DFT results

r²SCAN predicts that trigonal HfFe₃ in P3m1 has a shear modulus of 90 GPa and a Young's modulus of 226 GPa.
r²SCAN gives tetragonal Zr₂Zn₂Ag₂InAl in P-4m2 a density of states within about 0.2 eV of the Fermi level of 0.357 states/eV per atom.
GGA-PBEsol predicts that monoclinic GaBr₃ in P2₁/c has a lattice constant a of 8.989 Å, a lattice constant b of 5.790 Å, a lattice constant c of 11.035 Å and a cell angle β of 107.60 degrees.
BLYP gives tetragonal Y₂O₂Te in I4/mmm (biaxially strained by +1.6% in the (110) plane) a calculated band gap of 1.23 eV.
r²SCAN gives monoclinic La₃NiSi₃ in C2/m a volume of 23.1 Å³ per atom.
r2SCAN+rVV10 predicts that NaPuGe2Br8 in P2/m has a site moments (Pu) of 4.80 μB.
evGW0@r2SCAN gives rhombohedral Cd₃Y₂O₆ in R3m a calculated smallest direct gap of 2.147 eV.
r²SCAN predicts that the (103) surface of YRu2Ge2 in I4/mmm (ending in Ru over Ge) has an outer atoms move out from slab middle (Ru) of -0.14 Å.
r2SCAN+rVV10 gives tetragonal CsRb₂SbSe₄ in I-4 a hole mass (in the ab plane) of 1.8 m_e and a hole mass (along c) of 3.9 m_e.
HSE06 predicts that cubic K₂SiH₆ in Fm-3m has a calculated band gap of 3.13 eV.
r²SCAN predicts that the (001) face of monoclinic Zr₂(PO₄)₂(SeO₄) in Cc (top layer ZrO, then O, from the bulk band edges) has a surface ionization energy of 8.28 eV.
PET-OMAD-S (machine-learned potential) predicts that trigonal Hf₂C in P-3m1 has an energy of formation of -0.73 eV per atom.
r2SCAN+U predicts that K3Ca2MoO6 in C2/m has a mean electron mass of 8.50 electron masses.
r2SCAN+rVV10 gives triclinic C₁₁H₁₅NO in P-1 a mean electron mass of 2.20 electron masses.
r2SCAN with spin–orbit coupling predicts that V5Ga in Cmmm has a magnetic anisotropy constant of 0.037 MJ/m³.
r2SCAN+rVV10 predicts that tetragonal Cs₂KSn₂Cl₇ in I4/mmm has a distance to the next valence band of 0.33 eV.